Simulation summary

## rhombohedral Al2Cu3Ge in R-3m
r²SCAN results
unit cell volume (hexagonal axes): 246.7 Å³
number of atoms in the cell: 18

## trigonal BaSr2MgSi2O8 in P-3m1
GGA-PBE results
unit cell volume: 189.0 Å³
number of atoms in the cell: 14
volume per atom: 13.50 Å³

## Cd5ZnTe6 in R3
Stillinger-Weber (force field) results
unit cell volume (hexagonal axes): 1187 Å³
number of formula units Z: 3

## Ba2Ca(BO3)2 in C2/m
r²SCAN results
unit cell volume: 304.5 Å³
number of formula units Z: 2

## rhombohedral scandium aluminate in R3c
SevenNet-0 (machine-learned potential) results
unit cell volume (hexagonal axes, 30 atoms): 301.8 Å³

## hexagonal Cr2CSn in P6_3/mmc
HSE results
remark: doubtful
unit cell volume (Z = 2): 114.4 Å³
volume per atom: 14.30 Å³

## monoclinic Sb2AsS2 in C2/m
rev-vdW-DF2 results
unit cell volume (20 atoms): 488.6 Å³

## Sc6InAgZn4 in I4/mmm
MACE-MPA-0 (machine-learned potential) results
unit cell volume (24 atoms): 472.4 Å³
volume per atom: 19.68 Å³

## rhombohedral Cd3Hg2Te5 in R3m
LDA results
unit cell volume (hexagonal axes): 1011 Å³
number of formula units Z: 3
volume per atom: 33.71 Å³

## orthorhombic Cu2SiSeTe2 in Cmc2_1
MACE-MPA-0 (machine-learned potential) results
unit cell volume: 597.0 Å³
number of formula units Z: 4

## In6P4SbAs in Cm
GGA-PBEsol results
unit cell volume (24 atoms): 653.6 Å³

## HfCoNiSi2 in I-4m2
r²SCAN results
unit cell volume: 133.3 Å³
number of formula units Z: 2